Simulation summary

[r2SCAN] Li8MgNi [No. 166]: unit-cell volume (hexagonal axes, Z = 21) = 4068 Å³